Calculated properties

* YPtZn (space group Cmcm): r2SCAN nearest neighbours (Pt–Zn) 2.70 Å, nearest neighbours (Y–Pt) 2.91 Å
* Rb6VCl8 (space group Fm-3m): r²SCAN+U+rVV10 nearest neighbours (V–Cl) 2.56 Å, nearest neighbours (Rb–Cl) 3.21 Å
* MnP2S6 (space group R3): r²SCAN+rVV10 nearest neighbours (P–S) 2.03 Å, nearest neighbours (Mn–S) 2.39 Å
* Y3BiSe (space group Pnma): r²SCAN+rVV10 nearest neighbours (Y–Se) 2.75 Å, nearest neighbours (Y–Bi) 3.22 Å